First-principles data

Cs2 O10 Rb3 Sc5 [C2/m, #12] by r²SCAN+rVV10 → cell volume 603.2 Å³, number of formula units Z 2
Bi1 Nb2 Ni1 [P2₁/m, #11] by PBEsol → cell volume 142.9 Å³, number of formula units Z 2
Sr2MnN2O8 [C2/m] by MACE-MPA-0 (machine-learned potential) → cell volume 372.7 Å³, number of atoms in the cell 26
NiGaF5 [P21212] by r²SCAN+U → cell volume (Z = 8) 614.3 Å³
Co1 Ni9 Pt2 [Cmmm, #65] by PBE → cell volume 283.0 Å³, number of formula units Z 2
Cu1 O6 Zn5 [P3m1, #156] by PBE → cell volume (Z = 1) 147.7 Å³, volume per atom 12.31 Å³
Ag1 As1 Sr2 [R3̄m, #166] by TM → cell volume (hexagonal axes, 12 atoms) 396.3 Å³
LaYNiCu [Amm2] by PBEsol → cell volume (8 atoms) 171.3 Å³, volume per atom 21.41 Å³
Sr2Zr2P3Cl3 [Amm2] by PBE → cell volume (Z = 2) 502.2 Å³
modified spinel dimagnesium silicate by r²SCAN+D3(BJ) → cell volume (Z = 8) 531.8 Å³
Mo4Te3S5 [Cm] by PET-OMat-S+D3(BJ) (machine-learned potential) → cell volume 478.2 Å³, number of atoms in the cell 24
N3 Nb1 Ta2 [Cm, #8] by r²SCAN+SOC → cell volume (Z = 2) 129.5 Å³
holmium ferrite [Pnma, #62] by r²SCAN+rVV10 → cell volume 220.0 Å³, number of atoms in the cell 20
Mo3 S8 W1 [P6̄m2, #187] by r²SCAN+D3(BJ) → cell volume (12 atoms) 215.0 Å³, volume per atom 17.91 Å³
Cd2 Li1 Pt1 [Fm3̄m, #225] by PET-OMAD-S (machine-learned potential) → cell volume 267.6 Å³, number of formula units Z 4, volume per atom 16.73 Å³
Kr [Fm-3m] by rVV10 → cell volume 169.0 Å³, number of atoms in the cell 4
Na6 O1 S8 Si3 [P2₁/c, #14] by vdW-DF-cx → cell volume 1576 Å³, number of formula units Z 4, volume per atom 21.89 Å³
Se3 Ta1 Te1 W1 [P3m1, #156] by rev-vdW-DF2 → cell volume (Z = 1) 138.2 Å³
Co4 P4 S1 Se3 [R3, #146] by r2SCAN → cell volume (hexagonal axes) 509.6 Å³, number of formula units Z 3
Mn3 Ni2 [P4/mmm, #123] by PET-OMat-S (machine-learned potential) (remark: doubtful: it relaxed to a cell whose proportions differ from the given one's by over 8%) → cell volume 122.3 Å³, number of atoms in the cell 10
Co14 Fe1 Ge1 [P4/mmm, #123] by r2SCAN → cell volume (Z = 1) 177.0 Å³, volume per atom 11.06 Å³
rock-salt indium mononitride by PBEsol → cell volume (8 atoms) 102.4 Å³, volume per atom 12.79 Å³
Ga4 Mg3 Pd2 Zn2 [P3̄m1, #164] by r2SCAN → cell volume 190.7 Å³, number of atoms in the cell 11
Co3 Hf2 Ni1 Si4 [P4̄m2, #115] by PET-OMat-S (machine-learned potential) → cell volume (Z = 1) 134.0 Å³